Q: What does DFT-LDA give for ordered Zr₀.₅Ti₀.₅Te₂ [P2/m]?
A: The volume is 26 Å³ per atom.

Q: What does r2SCAN meta-GGA give for HfZrAs (hafnium zirconium arsenide) [Pnma]?
A: The electrons per atom (filled shells, Hf 5d) is 3.2, the band centre from the Fermi level (filled shells, Hf 5d) is -1.90 eV, the electrons per atom (filled shells, Zr 4d) is 3.1, the band centre from the Fermi level (filled shells, Zr 4d) is -1.84 eV, the electrons per atom (filled shells, As 4s) is 1.4 and the band centre from the Fermi level (filled shells, As 4s) is -11.89 eV.